First-principles data

Formula, Space group, System, Method, Remark, Result
calcium (111) on top of carbon (0001) (graphite structure), -, -, r2SCAN+rVV10, this method failed its lab check, W_sep 0.91 J/m^2; adhesion energy W_ad (capped at twice the metal's surface energy) 0.91 J/m^2; wetting angle 52 degrees
Sr₂SnS₃, "Immm, no. 71", electrons, HSE06 + SOC, -, thermopower at room temperature for a doping level of 1e+18 cm⁻³ -521 uV/K; thermopower at room temperature for a doping level of 1e+19 cm⁻³ -326 uV/K; thermopower at room temperature for a doping level of 1e+20 cm⁻³ -147 uV/K; thermopower at room temperature for a doping level of 1e+21 cm⁻³ -44 uV/K
Sc₂Mg₂PtAuZn₂, "P4̄m2, no. 115", -, r2SCAN, -, DOS at E_F with SOC 0.49 per eV per atom
TaReSi (101̄0) surface, "P6̄2m, no. 189", 5.9 Å thick film, PET-OMat-S (machine-learned potential), -, surface energy σ 2.55 J/m^2